{"compound": "CaBeF4", "space_group": "I41/amd, tetragonal", "method": "r2SCAN", "unit cell volume (Z = 4) [Å³]": 287.5}